When Na2Si4O9 in C2 is calculated with r²SCAN+rVV10, the unit cell volume is 415.2 Å³ and the number of atoms in the cell is 30.
We ran r2SCAN on Zr2NiRuSi2 in Pmc21, orthorhombic and found that its cell volume (12 atoms) is 185.9 Å³.
When Nd2O2(O2) in C2/m, monoclinic is calculated with HSE06, the volume of the conventional unit cell is 174.2 Å³ and the number of formula units Z is 2.
When Lu3Ni2Ir4B3 in C2, monoclinic is calculated with r2SCAN, the conventional cell volume is 345.6 Å³, the number of atoms in the cell is 24 and the volume per atom is 14.40 Å³.
We ran r²SCAN0 on Ba3Cr2O8 in R-3m and found that its unit cell volume (hexagonal axes) is 603.3 Å³ and its number of atoms in the cell is 39.
When BaSrZr2O6 in R3m is calculated with PBEsol, the unit-cell volume (hexagonal axes) is 431.6 Å³ and the number of atoms in the cell is 30.
When Cu4AlSn in F-43m, cubic is calculated with PBEsol, the unit cell volume is 332.2 Å³ and the number of formula units Z is 4.
When Ge3Sb2O9 in P63/m, hexagonal is calculated with r²SCAN+rVV10, the cell volume V is 411.9 Å³, the number of formula units Z is 2 and the volume per atom is 14.71 Å³.
We ran rev-vdW-DF2 on 2H-WTe2 in P63/mmc, hexagonal and found that its conventional cell volume is 152.8 Å³ and its number of atoms in the cell is 6.
When HfTiMnAu in P4mm, tetragonal is calculated with r²SCAN+rVV10, the unit cell volume (4 atoms) is 63.97 Å³.
When MgGeP2 in I-42d is calculated with LDA, the volume of the conventional unit cell is 343.8 Å³ and the number of atoms in the cell is 16.
When ordered AlAs0.2Sb0.8 in Imm2, orthorhombic is calculated with vdW-DF2, the unit cell volume is 623.7 Å³ and the number of atoms in the cell is 20.
We ran PBEsol on ordered CaCl1.5Br0.5 in P-6m2, hexagonal and found that its unit cell volume (6 atoms) is 205.3 Å³.
We ran r²SCAN+D4 on Hg2Cd3S5 in R3m, rhombohedral and found that its unit cell volume (hexagonal axes) is 760.7 Å³ and its number of formula units Z is 3.
We ran r2SCAN on Li2SrAg2 in I4/mmm, tetragonal and found that its volume of the unit cell (Z = 2) is 232.0 Å³.
We ran PET-MAD-S 1.6 (machine-learned potential) on Au in Im-3m, cubic and found that its unit-cell volume (2 atoms) is 35.64 Å³.
When In3BN2Sb2 in Pm, monoclinic is calculated with HSE06+D3(BJ), the cell volume is 157.0 Å³ and the number of formula units Z is 1.
When Mg2Ga2S5 in P-3m1, trigonal is calculated with PET-OMAD-S+D3(BJ) (machine-learned potential), the unit cell volume (Z = 1) is 171.4 Å³.
We ran r2SCAN on Fe2Pd in Fd-3m, cubic and found that its cell volume (Z = 8) is 313.2 Å³.
We ran r2SCAN on Sc4Ir3Hg3 in P4/mmm, tetragonal and found that its volume of the conventional unit cell is 188.9 Å³ and its number of formula units Z is 1.
When Cr2AlSi3 in P4mm is calculated with r2SCAN, the unit cell volume (6 atoms) is 72.72 Å³ and the volume per atom is 12.12 Å³.
We ran r2SCAN on TaNb2Mo8 in C2/m and found that its unit-cell volume (Z = 2) is 356.4 Å³ and its volume per atom is 16.20 Å³.
We ran PBEsol on Al3Ga3Sb4As2 in P3m1, trigonal and found that its unit cell volume is 321.6 Å³ and its number of formula units Z is 1.
When AuCu3In4 in P2/m, monoclinic is calculated with PW91, the volume of the unit cell is 163.8 Å³ and the number of atoms in the cell is 8.
When phenacite-type Ge3N4 is calculated with r2SCAN, the volume of the conventional unit cell is 172.6 Å³ and the number of formula units Z is 2.
When Ir3RuCu2 in P4mm, tetragonal is calculated with BEEF-vdW, the volume of the unit cell (6 atoms) is 82.70 Å³ and the volume per atom is 13.78 Å³.
When Zn4Cu3Ag in R-3m, rhombohedral is calculated with SevenNet-0 (machine-learned potential), the cell volume (hexagonal axes, 24 atoms) is 336.2 Å³.
When AgZn2GaSe4 in I-42m is calculated with PET-OMat-S+D3(BJ) (machine-learned potential), the cell volume V is 378.6 Å³, the number of atoms in the cell is 16 and the volume per atom is 23.66 Å³.
When ScInN2 in P4/mmm is calculated with PET-OMAD-S (machine-learned potential), the unit cell volume is 47.66 Å³ and the number of atoms in the cell is 4.
We ran r²SCAN+D4 on Mg4ZnO5 in R3m, rhombohedral and found that its conventional cell volume (hexagonal axes) is 353.1 Å³ and its number of formula units Z is 3.
When HfMoZn4 in F-43m, cubic is calculated with r2SCAN, the volume of the conventional unit cell is 353.5 Å³ and the number of atoms in the cell is 24.
When CsRbSrCaAs2 in Pmm2, orthorhombic is calculated with SevenNet-l3i5 (machine-learned potential), the volume of the conventional unit cell is 237.5 Å³ and the number of atoms in the cell is 6.